Computed values

Compound & Space group & System & Theory & Remark & Result \\
\hline
Ag2MgGeTe4 & I-42m & - & the study of doping limits (r2SCAN, against HSE06's band edges) & - & E_C − E_F at the n-type doping limit 0.36 eV; E_pin(p-type) − E_VBM 0.01 eV \\
RhSbSe & P2_13 & under an applied pressure of 10 GPa & PET-OMat-S (machine-learned potential) & without LO-TO splitting & ω_max(Γ) 265 cm^-1 \\
Y2Cu2Sn & Immm & - & r2SCAN & - & magnetic moment on the yttrium atom 0.14 μ_B \\
In6SbAs5 & Cm & - & r2SCAN+rVV10 & doubtful: it includes the strain energy of another functional's geometry & formation energy per atom -0.18 eV/atom \\